Q: What does r2SCAN+rVV10 give for orthorhombic NaErTi2O6 (Pmc21)?
A: The unit cell volume (Z = 2) is 216.4 Å³.

Task: estimate the CHGNet 0.3.0+D3(BJ) (machine-learned potential) result for orthorhombic ScNbO4 (Cmmm).
Answer: unit cell volume (Z = 2) 144.6 Å³

Task: estimate the PET-OMat-S (machine-learned potential) result for B2 TiCu.
Answer: unit cell volume 29.10 Å³ and number of atoms in the cell 2

Task: estimate the r2SCAN result for trigonal BaZnO2 (P3121).
Answer: unit cell volume 202.0 Å³ and number of formula units Z 3

Q: What does r2SCAN give for orthorhombic ScCoZn2 (Cmcm)?
A: The unit cell volume (16 atoms) is 244.0 Å³.

Task: estimate the PBEsol result for trigonal Po2Te3 (P3121).
Answer: unit cell volume 505.2 Å³ and number of atoms in the cell 15

Task: estimate the r2SCAN+rVV10 result for monoclinic Rb2GeOSeS (C2/m).
Answer: unit cell volume (24 atoms) 677.0 Å³

Task: estimate the PBE result for Ca3Ru2O7 (I4/mmm).
Answer: unit cell volume 301.1 Å³ and number of atoms in the cell 24